- GdYRu2Pd2 (space group Pmma, No. 51), SL with (m, n) = (2, 2): GGA-PBEsol mean bond length at the Gd site for 16-fold coordination 3.159 Å